We ran r2SCAN on Sc2MgPt9 (space group P4/mmm, No. 123) and found that its elastic constant C11 is 306 GPa, its elastic constant C12 is 168 GPa, its elastic constant C13 is 168 GPa, its elastic constant C33 is 303 GPa, its elastic constant C44 is 114 GPa and its elastic constant C66 is 114 GPa.

When Pd5InAl4 (space group P4/mmm) is calculated with r2SCAN, the elastic constant C11 is 204 GPa, the elastic constant C12 is 140 GPa, the elastic constant C13 is 135 GPa, the elastic constant C33 is 202 GPa, the elastic constant C44 is 72.7 GPa and the elastic constant C66 is 78.1 GPa.

We ran r2SCAN on Ca2RhZn (space group Amm2, No. 38) and found that its elastic constant C11 is 74.0 GPa, its elastic constant C12 is 30.4 GPa, its elastic constant C13 is 32.8 GPa, its elastic constant C22 is 66.4 GPa, its elastic constant C23 is 28.9 GPa and its elastic constant C33 is 68.2 GPa.

We ran r2SCAN on RuRh2Pt (space group P4/mmm, No. 123) and found that its elastic constant C11 is 571 GPa, its elastic constant C12 is 119 GPa, its elastic constant C13 is 198 GPa, its elastic constant C33 is 460 GPa, its elastic constant C44 is 164 GPa and its elastic constant C66 is 122 GPa.

When PtTeBr2 (space group P-1) is calculated with r²SCAN+rVV10, the elastic constant C11 is 44.2 GPa, the elastic constant C12 is 24.2 GPa, the elastic constant C13 is 14.3 GPa, the elastic constant C22 is 91.2 GPa, the elastic constant C23 is 18.1 GPa and the elastic constant C33 is 33.3 GPa.

We ran r²SCAN+rVV10 on antimony(III) sulfide (Sb2S3) (space group C2/m, No. 12) and found that its elastic constant C46 is 0.7 GPa.

When Ba3BiTe (space group P2_1/m, No. 11) is calculated with r²SCAN+rVV10, the elastic constant C46 is -1.3 GPa.

When LiSr3NbO6 (space group R-3c, No. 167) is calculated with r2SCAN, the elastic constant C11 is 187 GPa, the elastic constant C12 is 81.7 GPa, the elastic constant C13 is 48.3 GPa, the elastic constant C33 is 185 GPa, the elastic constant C44 is 44.0 GPa and the elastic constant C14 is -5.8 GPa.

We ran r²SCAN+rVV10 on C4H14CdCl4N2 (space group P2_1/c, No. 14) and found that its elastic constant C11 is 41.1 GPa, its elastic constant C12 is 13.4 GPa, its elastic constant C13 is 19.0 GPa, its elastic constant C22 is 43.2 GPa, its elastic constant C23 is 21.6 GPa and its elastic constant C33 is 34.3 GPa.

We ran r2SCAN on Ba3Ga2(HPO3)6 (space group R-3, No. 148) and found that its elastic constant C15 is 3.5 GPa.

When quartz-type BAsO4 (space group P3121) is calculated with r2SCAN, the elastic constant C11 is 144 GPa, the elastic constant C12 is 44.2 GPa, the elastic constant C13 is 50.6 GPa, the elastic constant C33 is 225 GPa, the elastic constant C44 is 83.0 GPa and the elastic constant C14 is -1.8 GPa.

We ran r2SCAN on ZnV2Se4 (space group I4_1/amd, No. 141) and found that its elastic constant C11 is 111 GPa, its elastic constant C12 is 42.2 GPa, its elastic constant C13 is 58.8 GPa, its elastic constant C33 is 124 GPa, its elastic constant C44 is 33.7 GPa and its elastic constant C66 is 20.9 GPa.

When Bi6TiV2O16 (space group C2, No. 5) is calculated with r2SCAN, the elastic constant C11 is 84.0 GPa, the elastic constant C12 is 24.5 GPa, the elastic constant C13 is 47.1 GPa, the elastic constant C22 is 133 GPa, the elastic constant C23 is 28.8 GPa and the elastic constant C33 is 135 GPa.

We ran r2SCAN on Y6C3SeS2 (space group C2/m, No. 12) and found that its elastic constant C11 is 222 GPa, its elastic constant C12 is 44.0 GPa, its elastic constant C13 is 53.8 GPa, its elastic constant C22 is 212 GPa, its elastic constant C23 is 69.1 GPa and its elastic constant C33 is 199 GPa.

We ran r²SCAN+U on FeIn2TiO6 (space group P1, No. 1) and found that its elastic constant C44 is 49.3 GPa, its elastic constant C55 is 55.2 GPa, its elastic constant C66 is 71.1 GPa, its elastic constant C14 is -4.4 GPa, its elastic constant C15 is -1.9 GPa and its elastic constant C16 is 3.0 GPa.

When Sc9Te2 (space group Cmc2_1, No. 36) is calculated with r2SCAN, the elastic constant C44 is 37.4 GPa, the elastic constant C55 is 50.4 GPa and the elastic constant C66 is 54.4 GPa.